DFT results

SnGeSi14 in Cm by DFT-PBEsol -> unit cell volume 670.2 Å³, number of atoms in the cell 32, volume per atom 20.94 Å³
CuGaSi2O6 in R3 by PET-OMat-S (machine-learned potential) -> unit cell volume (hexagonal axes, 30 atoms) 277.6 Å³, volume per atom 9.252 Å³
Nb1 O4 V1 in Pmn2_1 by DFT (r2SCAN) -> unit cell volume 145.8 Å³, number of formula units Z 2, volume per atom 12.15 Å³
O3 Sm2 in R-3 by DFT (r2SCAN) -> volume of the unit cell (hexagonal axes) 507.6 Å³, number of atoms in the cell 30
AgTcCl6 in Pc by r2SCAN+rVV10 -> cell volume V 367.2 Å³, number of atoms in the cell 16
Hf2 Ni1 in I4/mcm by DFT (r2SCAN) -> conventional cell volume (Z = 4) 211.6 Å³, volume per atom 17.63 Å³
N2 Na1 Nb1 in R-3m by DFT-PBEsol -> conventional cell volume (hexagonal axes) 141.2 Å³, number of formula units Z 3
anti-CdCl2-type Cs2O in R-3m by DFT-PBE -> unit-cell volume (hexagonal axes) 342.7 Å³, number of formula units Z 3